* TiWCN (No. 38): DFT-PBEsol DOS within ~0.2 eV of E_F 0.575 states/eV per atom, spin polarisation in the vicinity of the Fermi level 17.50 %, G_Hill 209.5 GPa, Hill-averaged Young's modulus 516.6 GPa, largest local magnetic moment (spin contribution) 0.132 μ_B, isotropic Poisson ratio (VRH) 0.233
* PSI (No. 19): r²SCAN+rVV10 calculated direct band gap 2.27 eV, calculated energy gap including spin-orbit interaction 2.13 eV